- columbite magnesium niobate, Cl_O center, on the 8d position, fractional coordinates 0.08, 0.12, 0.59: r2SCAN with HSE06 band edges (remark: further charges may be stable) unpaired electrons (charge +1) 0.00, unpaired electrons (charge 0) 1, unpaired electrons (charge -1) 0.00
- CsSbF6 (cesium hexafluoroantimonate) (space group R-3), Ge_Sb center: r2SCAN with HSE06 band edges (remark: further charges may be stable) unpaired electrons (charge 0) 1, unpaired electrons (charge -1) 0.00
- In2Se3 (diindium triselenide) (space group Cc), Zn_In center, on the 4a site, fractional coordinates 0.03, 0.26, 0.5: r2SCAN+rVV10 with HSE06 band edges (remark: further charges may be stable) unpaired electrons (charge 0) 1, unpaired electrons (charge -1) 0.00
- Ga4TiO8 (space group C2/m), Ce_Ga center, Wyckoff position 4i (0.24, 0, 0.64): r2SCAN with HSE06 band edges (remark: further charges may be stable) unpaired electrons (charge +1) 0.00, unpaired electrons (charge 0) 1
- CaY2S4 (space group Pnma), Y_i center: r2SCAN with HSE06 band edges unpaired electrons (charge +3) 0.00, unpaired electrons (charge +2) 1, unpaired electrons (charge +1) 2
- Sr2GaTaO6 (strontium gallium tantalate) (space group I4/m), Si_Ga center: r2SCAN with HSE06 band edges (remark: further charges may be stable) unpaired electrons (charge +1) 0.00, unpaired electrons (charge 0) 1
- ZnSeO3 (zinc selenite) (space group Pnma), N_O center, on the 8d position, fractional coordinates 0.19, 0.08, 0.37: r2SCAN with HSE06 band edges unpaired electrons (charge +3) 2, unpaired electrons (charge +1) 0.00, unpaired electrons (charge 0) 1, unpaired electrons (charge -1) 0.00
- Sr2ZrO4 (space group Pbam), N_O center, at (x, y, z) = (0.21, 0.05, 0), Wyckoff 4g: r2SCAN with HSE06 band edges (remark: further charges may be stable) unpaired electrons (charge +3) 0.00, unpaired electrons (charge +2) 1, unpaired electrons (charge 0) 1, unpaired electrons (charge -1) 0.00